Crystal & Space group & Method & Result \\
\hline
Ca$_{3}$BCNCl$_{2}$ & Pnma & r²SCAN & avg. Bader charge (Ca) 1.52 e; avg. Bader charge (B) 1.87 e; avg. Bader charge (C) -2.56 e; avg. Bader charge (N) -2.17 e; avg. Bader charge (Cl) -0.85 e \\
Mn$_{4}$MoTa$_{5}$ & P4/mmm & r²SCAN & avg. Bader charge (Ta) 0.71 e; avg. Bader charge (Mo) -0.62 e; avg. Bader charge (Mn) -0.73 e \\
SnCuYSe$_{3}$ & Cmcm & r²SCAN & avg. Bader charge (Y) 1.92 e; avg. Bader charge (Cu) 0.28 e; avg. Bader charge (Sn) 1.04 e; avg. Bader charge (Se) -1.08 e \\
AlHf$_{3}$O & Cmcm & r²SCAN & avg. Bader charge (Hf) 0.95 e; avg. Bader charge (Al) -1.35 e; avg. Bader charge (O) -1.51 e \\
Ag$_{2}$PtMg$_{3}$ & P4/mmm & r²SCAN & avg. Bader charge (Mg) 1.58 e; avg. Bader charge (Pt) -2.02 e; avg. Bader charge (Ag) -1.37 e \\
Tm(NO$_{3}$)$_{3}$ (thulium(III) nitrate) & P2$_{1}$/c & r2SCAN+rVV10 & avg. Bader charge (Tm) 2.30 e; avg. Bader charge (N) 0.91 e; avg. Bader charge (O) -0.56 e \\
CoSbSe & Pmn21 & r²SCAN & avg. Bader charge (Co) 0.13 e; avg. Bader charge (Sb) 0.43 e; avg. Bader charge (Se) -0.56 e \\
Hf$_{2}$CAs & P6$_{3}$/mmc & r²SCAN & avg. Bader charge (Hf) 1.86 e; avg. Bader charge (C) -2.22 e; avg. Bader charge (As) -1.50 e \\